Computed values

| Formula | Symmetry | Theory | Result |
|---|---|---|---|
| triclinic C12H12Cl3NO2 | No. 2 | r2SCAN+rVV10 shifted to the HSE06 gap | long-wavelength refractive index 1.92; ε∞ 3.68; birefringence in the long-wavelength limit 0.595; 589 nm birefringence 2.092; threshold energy for direct absorption of 1 per micrometer 1.79 eV |
| monoclinic FrKTe5 | No. 8 | r2SCAN+rVV10 shifted to the HSE06 gap | long-wavelength refractive index 3.32; ε∞ 11.1; refractive index at 589 nm 3.99; birefringence in the long-wavelength limit 0.611; 589 nm birefringence 2.784; threshold energy for direct absorption of 1 per micrometer 1.28 eV |
| hexagonal O9Rb2Si3Th | No. 176 | r2SCAN shifted to the HSE06 gap | long-wavelength refractive index 1.61; ε∞ 2.59; refractive index at 589 nm 1.62; birefringence in the long-wavelength limit 0.018; 589 nm birefringence 0.020; reciprocal dispersive power 66 |
| Ra2GdOsO6 | Fm-3m | r2SCAN shifted to the HSE06 gap | long-wavelength refractive index 2.24; ε∞ 5.03; refractive index at 589 nm 2.40; threshold energy for direct absorption of 1 per micrometer 2.78 eV; calculated onset–gap separation (E_onset − E_gap) 0.87 eV; threshold energy for direct absorption of 10 per micrometer 2.82 eV |